Simulation summary

With r²SCAN, quasi-harmonic to first order, we obtain for Ga2TeS2 (I4_1md, No. 109) a mean linear thermal expansion at 300 K by r2SCAN of 9.3 10⁻⁶/K, a mean linear thermal expansion from 300 to 1000 K by r2SCAN of 10.0 10⁻⁶/K, a mean Grüneisen parameter at 300 K by r2SCAN of 0.58 and a thermal pressure coefficient at 300 K by r2SCAN of 0.83 MPa/K.

Calculations on CaGe2O5 (Pbam, No. 55) with r²SCAN, quasi-harmonic to first order yield a mean linear thermal expansion at 300 K by r2SCAN of 7.0 10⁻⁶/K, a mean linear thermal expansion from 300 to 1000 K by r2SCAN of 8.7 10⁻⁶/K, a mean Grüneisen parameter at 300 K by r2SCAN of 1.21 and a thermal pressure coefficient at 300 K by r2SCAN of 3.32 MPa/K.